Simulation summary

Q: What does DFT-r2SCAN give for Al3 Mn1 Ru1 in I4mm?
A: The net magnetisation is 0.00 μB per formula unit.